r2SCAN+rVV10 gives BaNiF4 [Cmc21] (remark: in its own antiferromagnetic order) a magnetic moment of 0.00 μB/formula unit.

DFT-r2SCAN gives Fe$_2$W$_2$O$_9$ [P2$_1$/m, #11] a magnetic moment of 0.00 μB/formula unit.

DFT-r2SCAN gives RbCu$_2$TaSe$_4$ [Ama2, #40] a magnetic moment of 0.00 μB/formula unit.

DFT-r2SCAN gives Pt2MnSi [Cmcm] (remark: the magnetic order is undecided) a magnetic moment of 4.21 μB/formula unit.

DFT (LDA) predicts that MnNi$_4$ [I4/mmm, #139] (remark: another spin order may be lower) has a magnetic moment of 5.00 μB/formula unit.

DFT-r2SCAN predicts that NaLuGeS$_4$ [P2$_1$, #4] has a magnetic moment of 0.00 μB/formula unit.

DFT-r2SCAN predicts that La2YAs2 [P4/mbm] (remark: the magnetic order is undecided) has a magnetic moment of 0.58 μB/formula unit.

DFT-r2SCAN predicts that Eu$_2$PtCuAl$_4$ [Pm, #6] (remark: another spin order may be lower) has a magnetic moment of 14.29 μB/formula unit.